Crystal  Space group  System  Functional  Remark  a-axis lattice thermal conductivity of a single 100 nm grain [W/mK]  Lattice contribution to the thermal conductivity along b within one grain of size 100 nm [W/mK]  c-axis lattice thermal conductivity of a single 100 nm grain [W/mK]
Na2Ba2UO2S4  P-1  at a temperature of 300 K  r2SCAN meta-GGA  -  0.89  0.73  0.79
Sr4AlTaO8  Cmmm  at a temperature of 300 K  r2SCAN meta-GGA  -  4.7  3.5  4.6
FeP3O11  C2/c  at 300 K  r²SCAN+U  -  3.0  1.2  2.2
FeF4  P21/c  at a temperature of 300 K  r²SCAN+U+rVV10  -  1.4  2.9  3.9
ZnO  R3m  at a temperature of 300 K  r2SCAN meta-GGA  -  20  20  18
Ca5Ir3O12  P-62m  at 300 K  r2SCAN meta-GGA  metallic, and in good metals electrons carry most of the heat; the lattice part leaves out scattering by electrons, so may be too high  2.9  2.9  18
AgCuAl2Te4  I-4  at a temperature of 300 K  r²SCAN+rVV10  -  2.1  2.1  1.6
AcOCl  P4/nmm  at a temperature of 300 K  r2SCAN meta-GGA  -  5.4  5.4  1.5
Mn2SnO4  Imma  at a temperature of 600 K  r²SCAN+U  -  3.7  5.1  3.6
YCoB2  Pnma  at a temperature of 600 K  r2SCAN meta-GGA  -  7.2  8.4  7.7
NbOI2  C2  at a temperature of 600 K  r²SCAN+rVV10  -  0.58  7.8  3.8
V2Fe3Ge2  R3m  at 300 K  r2SCAN meta-GGA  -  12  12  10
MgMnIn4S8  R3m  at a temperature of 600 K  r2SCAN meta-GGA  -  1.5  1.5  1.5
LuNiO3 perovskite  P21/c  at a temperature of 600 K  r²SCAN+U  -  2.4  2.8  2.5
MnTiO4  P21/c  at a temperature of 600 K  r²SCAN+U  -  5.2  4.7  5.8
BaSm2O4  Pnma  at a temperature of 600 K  r2SCAN meta-GGA  -  1.4  2.8  1.3